DFT results

LiHfRhGe (F-43m) / PET-OMAD-S (machine-learned potential) / conventional cell volume (16 atoms): 234.7 Å³
C22H38N2O6S2 (No. 2) / r²SCAN+rVV10 / volume of the conventional unit cell (Z = 1): 593.6 Å³
FeAs2 (Pnnm) / r2SCAN / volume of the unit cell: 89.98 Å³ / number of atoms in the cell: 6
α-cristobalite-like CO2 (P41212) / revPBE / unit cell volume (12 atoms): 95.23 Å³
Mn3Fe (P4/mmm) / r2SCAN / volume of the conventional unit cell: 52.32 Å³ / number of formula units Z: 1 / volume per atom: 13.08 Å³
RuVO4 (Cmmm) / PBE / unit-cell volume (Z = 2): 122.8 Å³
TlFeTe2 (C2/m) / r²SCAN+rVV10 / unit cell volume (16 atoms): 491.5 Å³
Al4CuAg (No. 123) / r2SCAN / cell volume V (6 atoms): 102.5 Å³
BiSc3O4Se2 (No. 38) / MACE-MPA-0 (machine-learned potential) / unit cell volume: 322.8 Å³ / number of atoms in the cell: 20 / volume per atom: 16.14 Å³
AlGa2ScO6 (No. 146) / MACE-MPA-0 (machine-learned potential) / conventional cell volume (hexagonal axes, Z = 3): 302.7 Å³ / volume per atom: 10.09 Å³
AlInAsSb (No. 160) / r2SCAN / unit-cell volume (hexagonal axes): 693.6 Å³ / number of formula units Z: 6
Na6BaAs (No. 166) / r2SCAN / volume of the conventional unit cell (hexagonal axes): 837.5 Å³ / number of atoms in the cell: 24
DyRhGe (Pnma) / r2SCAN / volume of the unit cell (Z = 4): 222.7 Å³ / volume per atom: 18.56 Å³
NbTaC2 (No. 123) / BLYP / unit cell volume: 46.66 Å³ / number of formula units Z: 1 / volume per atom: 11.66 Å³
GaBiCa2O6 (No. 14) / r2SCAN / unit cell volume: 243.2 Å³ / number of atoms in the cell: 20
CuC6 (No. 191) / PBEsol / unit cell volume (Z = 1): 60.81 Å³ / volume per atom: 8.688 Å³
Na3C7H2 (No. 150) / r²SCAN+rVV10 / volume of the conventional unit cell (Z = 4): 508.3 Å³
TiZrBa2O6 (No. 25) / PBE / unit cell volume: 143.8 Å³ / number of atoms in the cell: 10
HgCd5S3TeSe2 (No. 6) / PET-OMAD-S+D3(BJ) (machine-learned potential) / unit cell volume (12 atoms): 317.6 Å³ / volume per atom: 26.47 Å³
Zn3Cd2O5 (No. 44) / PET-OMAD-S (machine-learned potential) / volume of the conventional unit cell (20 atoms): 266.9 Å³
LaLuO3 (lanthanum lutetium oxide) (No. 11) / PBE / unit cell volume: 146.0 Å³ / number of formula units Z: 2 / volume per atom: 14.60 Å³
Au2NiMo (No. 99) / r2SCAN / unit cell volume: 60.60 Å³ / number of atoms in the cell: 4 / volume per atom: 15.15 Å³
MoWS6 (P4/n) / HSE06 / volume of the unit cell: 427.8 Å³ / number of formula units Z: 2
NiLaY2 (No. 99) / r²SCAN+rVV10 / unit cell volume (4 atoms): 109.5 Å³
Al5AgTa2 (No. 123) / SevenNet-0 (machine-learned potential) / unit-cell volume: 130.1 Å³ / number of atoms in the cell: 8 / volume per atom: 16.27 Å³
TaRb2SBr5 (No. 107) / PET-OMAD-S (machine-learned potential) / volume of the unit cell (Z = 2): 563.6 Å³
MgZn3Hg2Te2Se4 (Cm) / PET-OMAD-S (machine-learned potential) / volume of the conventional unit cell: 644.9 Å³ / number of formula units Z: 2 / volume per atom: 26.87 Å³
WAs (No. 186) / PET-OMat-S (machine-learned potential) / unit cell volume: 70.61 Å³ / number of formula units Z: 2
LiGdMg2B8F32 (No. 12) / r²SCAN+rVV10 / volume of the conventional unit cell (88 atoms): 990.0 Å³ / volume per atom: 11.25 Å³
Hg2BiLiS4 (No. 121) / r²SCAN+rVV10 / unit cell volume: 410.1 Å³ / number of formula units Z: 2
Pb2TiOF6 (C2/m) / r2SCAN / conventional cell volume (Z = 2): 294.2 Å³
Sn2Ni3La (No. 191) / r2SCAN / unit cell volume (Z = 1): 111.2 Å³ / volume per atom: 18.53 Å³